First-principles data

crystal & symmetry & method & result \\
\hline
monoclinic Y$_6$C$_2$O$_3$N & C2/m & r²SCAN & mean Bader basin volume (Y) 13.6 Å³; mean Bader basin volume (C) 18.4 Å³; mean Bader basin volume (O) 14.7 Å³; mean Bader basin volume (N) 16.2 Å³ \\
K3CaIrO6 & R-3c & r²SCAN & mean Bader basin volume (K) 19.3 Å³; mean Bader basin volume (Ca) 12.9 Å³; mean Bader basin volume (Ir) 10.0 Å³; mean Bader basin volume (O) 16.0 Å³ \\
orthorhombic CsMgNpF$_6$ & Imma & r²SCAN+U & mean Bader basin volume (Cs) 35.0 Å³; mean Bader basin volume (Mg) 4.5 Å³; mean Bader basin volume (Np) 19.1 Å³; mean Bader basin volume (F) 15.6 Å³ \\
BaAlBO4 & Cm & r²SCAN & mean Bader basin volume (Ba) 24.6 Å³; mean Bader basin volume (Al) 3.5 Å³; mean Bader basin volume (B) 1.1 Å³; mean Bader basin volume (O) 15.9 Å³ \\